| formula | symmetry | method | result |
|---|---|---|---|
| orthorhombic VPdB | Cmcm | DFT (r2SCAN) | bare conduction-electron plasma energy E_p 5.02 eV; minimum unscreened ħω_p over polarizations 2.73 eV; lowest-energy plasmon 8.02 eV; Q_LSP (−ε′/ε″) at 633 nm 0.12; solar absorptance α_s (opaque) 37 %; daylight transmission at 10 nm thickness 17 % |
| cubic MgAg2Zn | Fm-3m | DFT (r2SCAN) | bare conduction-electron plasma energy E_p 8.94 eV; lowest-energy plasmon 7.87 eV; Q_LSP (−ε′/ε″) at 633 nm 4.6; solar absorptance α_s (opaque) 18 %; daylight transmission at 10 nm thickness 54 %; mean imaginary part of the interband dielectric function from 800 to 2500 nm 7.4 |
| MgPdAl3 | Pnma | DFT (r2SCAN) | bare conduction-electron plasma energy E_p 4.80 eV; minimum unscreened ħω_p over polarizations 3.89 eV; lowest-energy plasmon 15.37 eV; Q_LSP (−ε′/ε″) at 633 nm 0.43; solar absorptance α_s (opaque) 29 %; daylight transmission at 10 nm thickness 15 % |
| rhombohedral Cu4Zn3 | R-3 | DFT (r2SCAN) | bare conduction-electron plasma energy E_p 9.24 eV; lowest-energy plasmon 2.71 eV; width Δ(ħω) of the transparency band above the plasmon 0.00 eV; Q_LSP (−ε′/ε″) at 633 nm 9.3; solar absorptance α_s (opaque) 15 %; daylight transmission at 10 nm thickness 63 % |
| MgRh2Ga5 | Immm | DFT (r2SCAN) | bare conduction-electron plasma energy E_p 4.44 eV; minimum unscreened ħω_p over polarizations 4.05 eV; lowest-energy plasmon 15.13 eV; Q_LSP (−ε′/ε″) at 633 nm 0.17; solar absorptance α_s (opaque) 40 %; daylight transmission at 10 nm thickness 24 % |
| tetragonal HfIr2Si2 | P4/nmm | DFT (r2SCAN) | bare conduction-electron plasma energy E_p 4.00 eV; minimum unscreened ħω_p over polarizations 3.26 eV; lowest-energy plasmon 22.34 eV; solar absorptance α_s (opaque) 48 %; daylight transmission at 10 nm thickness 29 %; spectral width of the hyperbolic regime 0.00 eV |
| tetragonal BaSn4 | I4/mmm | DFT (r2SCAN) | bare conduction-electron plasma energy E_p 5.72 eV; minimum unscreened ħω_p over polarizations 1.76 eV; lowest-energy plasmon 11.25 eV; solar absorptance α_s (opaque) 36 %; daylight transmission at 10 nm thickness 19 %; spectral width of the hyperbolic regime 0.69 eV |
| Ca2Pd4AgSn3 | P-4m2 | DFT (r2SCAN) | bare conduction-electron plasma energy E_p 5.04 eV; minimum unscreened ħω_p over polarizations 4.07 eV; lowest-energy plasmon 11.08 eV; Q_LSP (−ε′/ε″) at 633 nm 1.1; solar absorptance α_s (opaque) 32 %; daylight transmission at 10 nm thickness 48 % |
| tetragonal La2RhCu3As4 | P-4m2 | DFT (r2SCAN) | bare conduction-electron plasma energy E_p 3.99 eV; minimum unscreened ħω_p over polarizations 2.95 eV; lowest-energy plasmon 15.31 eV; solar absorptance α_s (opaque) 45 %; daylight transmission at 10 nm thickness 27 %; spectral width of the hyperbolic regime 0.00 eV |
| tetragonal IrZnIn4 | I4/mcm | DFT (r2SCAN) | bare conduction-electron plasma energy E_p 4.20 eV; minimum unscreened ħω_p over polarizations 4.02 eV; lowest-energy plasmon 12.97 eV; solar absorptance α_s (opaque) 40 %; daylight transmission at 10 nm thickness 22 %; spectral width of the hyperbolic regime 0.00 eV |
| hexagonal CaAu2Ga | P6_3/mmc | DFT (r2SCAN) | bare conduction-electron plasma energy E_p 5.64 eV; minimum unscreened ħω_p over polarizations 3.89 eV; lowest-energy plasmon 11.99 eV; Q_LSP (−ε′/ε″) at 633 nm 1.7; solar absorptance α_s (opaque) 29 %; daylight transmission at 10 nm thickness 49 % |
| tetragonal YRh4In3 | P4/mmm | DFT (r2SCAN) | bare conduction-electron plasma energy E_p 3.29 eV; lowest-energy plasmon 12.60 eV; solar absorptance α_s (opaque) 47 %; daylight transmission at 10 nm thickness 24 %; spectral width of the hyperbolic regime 0.00 eV; mean imaginary part of the interband dielectric function from 800 to 2500 nm 31 |
| tetragonal Ti4CrRh3 | P4/mmm | DFT (r2SCAN) | bare conduction-electron plasma energy E_p 4.08 eV; minimum unscreened ħω_p over polarizations 2.60 eV; lowest-energy plasmon 10.30 eV; solar absorptance α_s (opaque) 43 %; daylight transmission at 10 nm thickness 23 %; spectral width of the hyperbolic regime 0.00 eV |
| Ni2RhInB | P4/mmm | DFT (r2SCAN) | bare conduction-electron plasma energy E_p 4.11 eV; minimum unscreened ħω_p over polarizations 3.70 eV; lowest-energy plasmon 15.13 eV; Q_LSP (−ε′/ε″) at 633 nm 0.06; solar absorptance α_s (opaque) 46 %; daylight transmission at 10 nm thickness 31 % |
| Y3Ir2Ga9 | Immm | DFT (r2SCAN) | bare conduction-electron plasma energy E_p 2.96 eV; minimum unscreened ħω_p over polarizations 2.75 eV; lowest-energy plasmon 15.13 eV; solar absorptance α_s (opaque) 44 %; daylight transmission at 10 nm thickness 18 %; spectral width of the hyperbolic regime 0.00 eV |
| orthorhombic Ti2PtAl | Immm | DFT (r2SCAN) | bare conduction-electron plasma energy E_p 4.76 eV; minimum unscreened ħω_p over polarizations 3.65 eV; lowest-energy plasmon 16.47 eV; solar absorptance α_s (opaque) 41 %; daylight transmission at 10 nm thickness 23 %; spectral width of the hyperbolic regime 0.00 eV |
| monoclinic Cu2Au2Zn7 | C2/m | DFT (r2SCAN) | bare conduction-electron plasma energy E_p 6.85 eV; minimum unscreened ħω_p over polarizations 6.43 eV; lowest-energy plasmon 11.88 eV; Q_LSP (−ε′/ε″) at 633 nm 0.47; solar absorptance α_s (opaque) 28 %; daylight transmission at 10 nm thickness 17 % |
| tetragonal BaAg2Bi2 | P4/nmm | r²SCAN+rVV10 | bare conduction-electron plasma energy E_p 3.98 eV; minimum unscreened ħω_p over polarizations 1.67 eV; lowest-energy plasmon 10.65 eV; solar absorptance α_s (opaque) 50 %; daylight transmission at 10 nm thickness 28 %; spectral width of the hyperbolic regime 0.48 eV |
| orthorhombic Y2GeSi2 | Immm | DFT (r2SCAN) | bare conduction-electron plasma energy E_p 3.87 eV; minimum unscreened ħω_p over polarizations 3.16 eV; lowest-energy plasmon 15.20 eV; Q_LSP (−ε′/ε″) at 633 nm 0.01; solar absorptance α_s (opaque) 42 %; daylight transmission at 10 nm thickness 21 % |
| CaThH4 | P4/mmm | DFT (r2SCAN) | bare conduction-electron plasma energy E_p 3.73 eV; minimum unscreened ħω_p over polarizations 3.19 eV; lowest-energy plasmon 2.03 eV; width Δ(ħω) of the transparency band above the plasmon 0.00 eV; Q_LSP (−ε′/ε″) at 633 nm 0.19; solar absorptance α_s (opaque) 51 % |
| tetragonal CaGaBi2 | P4/nmm | r²SCAN+rVV10 | bare conduction-electron plasma energy E_p 5.35 eV; minimum unscreened ħω_p over polarizations 1.82 eV; lowest-energy plasmon 13.26 eV; Q_LSP (−ε′/ε″) at 633 nm 0.02; solar absorptance α_s (opaque) 37 %; daylight transmission at 10 nm thickness 14 % |
| tetragonal LaMgSn6 | P4/mmm | DFT (r2SCAN) | bare conduction-electron plasma energy E_p 5.79 eV; minimum unscreened ħω_p over polarizations 5.66 eV; lowest-energy plasmon 13.29 eV; Q_LSP (−ε′/ε″) at 633 nm 1.2; solar absorptance α_s (opaque) 20 %; daylight transmission at 10 nm thickness 16 % |
| orthorhombic BaCa3Ni | Pmn2_1 | r²SCAN+rVV10 | bare conduction-electron plasma energy E_p 1.74 eV; minimum unscreened ħω_p over polarizations 1.51 eV; lowest-energy plasmon 4.78 eV; width Δ(ħω) of the transparency band above the plasmon 0.00 eV; Q_LSP (−ε′/ε″) at 633 nm 0.72; solar absorptance α_s (opaque) 37 % |
| rhombohedral BaRhIrCu | R3m | DFT (r2SCAN) | bare conduction-electron plasma energy E_p 4.01 eV; minimum unscreened ħω_p over polarizations 1.49 eV; lowest-energy plasmon 9.34 eV; solar absorptance α_s (opaque) 49 %; daylight transmission at 10 nm thickness 28 %; spectral width of the hyperbolic regime 0.28 eV |
| hexagonal LaNi4B | P6/mmm | DFT (r2SCAN) | bare conduction-electron plasma energy E_p 3.36 eV; minimum unscreened ħω_p over polarizations 2.37 eV; Q_LSP (−ε′/ε″) at 633 nm 0.06; solar absorptance α_s (opaque) 40 %; daylight transmission at 10 nm thickness 20 %; mean imaginary part of the interband dielectric function from 800 to 2500 nm 41 |
| LaY2Rh2 | Cmcm | DFT (r2SCAN) | bare conduction-electron plasma energy E_p 3.13 eV; minimum unscreened ħω_p over polarizations 2.61 eV; lowest-energy plasmon 11.14 eV; solar absorptance α_s (opaque) 46 %; daylight transmission at 10 nm thickness 25 %; spectral width of the hyperbolic regime 0.00 eV |
| hexagonal Ta7Ru6B8 | P6/m | DFT (r2SCAN) | bare conduction-electron plasma energy E_p 2.51 eV; minimum unscreened ħω_p over polarizations 1.69 eV; solar absorptance α_s (opaque) 42 %; daylight transmission at 10 nm thickness 13 %; mean imaginary part of the interband dielectric function from 800 to 2500 nm 35 |